DFT results

[r²SCAN+U] ScV(PO4)2 in C2/m: CV,m at 50 K = 17 J/(mol K), CV,m at 100 K = 65 J/(mol K), CV,m at 200 K = 144 J/(mol K), CV,m at 298 K = 192 J/(mol K), CV,m at 600 K = 258 J/(mol K), CV,m at 1000 K = 282 J/(mol K)
[r2SCAN meta-GGA] β-Be(OH)2: CV,m at 50 K = 3.5 J/(mol K), CV,m at 100 K = 14.0 J/(mol K), CV,m at 200 K = 36.5 J/(mol K), CV,m at 298 K = 56.0 J/(mol K), CV,m at 600 K = 87.5 J/(mol K), CV,m at 1000 K = 102.0 J/(mol K); vs measured: heat capacity 62.1 J/(mol K) (298 K)
[r²SCAN+rVV10] Sc2Te3 in C2/m: CV,m at 50 K = 50.5 J/(mol K), CV,m at 100 K = 91.0 J/(mol K), CV,m at 200 K = 114.0 J/(mol K), CV,m at 298 K = 119.5 J/(mol K), CV,m at 600 K = 123.5 J/(mol K), CV,m at 1000 K = 124.5 J/(mol K)
[r2SCAN meta-GGA] BaCuP2O7 in P-1: CV,m at 50 K = 37 J/(mol K), CV,m at 100 K = 85 J/(mol K), CV,m at 200 K = 146 J/(mol K), CV,m at 298 K = 184 J/(mol K), CV,m at 600 K = 239 J/(mol K), CV,m at 1000 K = 260 J/(mol K)